{"compound": "BiSrO2I", "space_group": "Cmcm", "method": "DFT-r2SCAN", "E_f [eV atom⁻¹]": -2.02}
{"compound": "ZnPdY2", "space_group": "Fm-3m", "method": "DFT-r2SCAN", "E_f [eV atom⁻¹]": -0.62}
{"compound": "Zn3MgTe4", "space_group": "I-42m", "method": "DFT-r2SCAN", "crystal density [g/cc]": 5.08, "signed distance to the hull of all other phases (positive above) [meV atom⁻¹]": 12, "E_coh per atom [eV atom⁻¹]": 2.57}
{"compound": "AmCm4O10", "space_group": "R-3m", "method": "DFT-r2SCAN", "M_tot [μB per formula unit]": 29, "μ_0M_s [T]": 1.70, "spin polarization at the Fermi level [%]": 100}
{"compound": "Rb2Li2SeTe", "space_group": "P4mm", "method": "MVS", "calculated smallest valence-to-conduction band gap at the same k-point [eV]": 3.604}
{"compound": "Au2AgLa3", "space_group": "P4/mmm", "method": "DFT-r2SCAN", "zz component of the Ag electric-field-gradient tensor in its principal axis system [×10²¹ V/m²]": 1.01, "(Vxx − Vyy)/Vzz at the Ag site": 0.00}
{"compound": "Ga2InLa3", "space_group": "P4/mmm", "method": "DFT-r2SCAN", "absorption cross section per unit volume of a small sphere in water from 400 to 700 nm [μm²/μm³]": 17, "absorption cross section per unit volume of a small sphere in water from 700 to 1350 nm [μm²/μm³]": 3.7}
{"compound": "Chevrel-phase Mo3Te4 (11-20) on trigonal SnS2 (0001)", "method": "r2SCAN+rVV10", "remark": "this method failed a lab check: work of separation", "work of separation (WoS) [J m⁻²]": 0.14}
{"compound": "PdRb3F5", "space_group": "P4/mbm", "system": "negative charge carriers (e⁻)", "method": "HSE06+SOC", "remark": "The electrons are so heavy that they may hop rather than move in bands, which the calculation assumes", "thermoelectric power at 600 K and a carrier density of 1e+18 cm⁻³ [μV/K]": -801, "thermoelectric power at 600 K and a carrier density of 1e+19 cm⁻³ [μV/K]": -603, "thermoelectric power at 600 K and a carrier density of 1e+20 cm⁻³ [μV/K]": -404, "thermoelectric power at 600 K and a carrier density of 1e+21 cm⁻³ [μV/K]": -198}
{"compound": "Au3SbS3", "space_group": "R3c", "system": "at 300 K", "method": "DFT-r2SCAN", "phononic part of the thermal conductivity [W/mK]": 1.0, "κ_lat without phonon-isotope scattering [W/mK]": 1.0, "κL at 100 nm grain size [W/mK]": 0.81, "lattice heat diffusivity [mm²/s]": 0.62, "constant-volume heat capacity [MJ/(m³ K)]": 1.67, "mode-heat-capacity-weighted average anharmonic linewidth as a percentage of frequency": 1.4}
{"compound": "wurtzite zinc sulfide", "space_group": "P63mc", "system": "Re_Zn defect, 1 in 24", "method": "DFT-PBEsol", "energy of substitution [eV]": 5.01}
{"compound": "CrFe2Ni5", "space_group": "I4/mmm", "system": "-1% biaxial strain in the (001) plane", "method": "DFT-r2SCAN", "remark": "doubtful: it relaxed to a cell whose proportions differ from the given one's by over 8%", "total magnetic moment per atom [μB/atom]": 1.63}